Sc8SeS5Te6 (Pm) was studied in r²SCAN+D3(BJ), where its conventional cell volume equals 498.1 Å³ and its number of formula units Z equals 1.
Within r2SCAN meta-GGA, SrNb2O6 (strontium metaniobate) (P-3) is found to have a conventional cell volume of 130.0 Å³ and a number of formula units Z of 1.
LaNi2P2 (I4/mmm) was studied in SevenNet-0 (machine-learned potential), where its conventional cell volume (Z = 2) equals 154.7 Å³ and its volume per atom equals 15.47 Å³.
Hf2Ti2NbN5 (Imm2) was studied in DFT (PBEsol), where its conventional cell volume (20 atoms) equals 209.2 Å³.